Computed values

compound	space group	theory	width of hyperbolic range [eV]	mean interband ε2 from 800 to 2500 nm
Pd4Cu3Ga2	#164	r2SCAN	0.00	39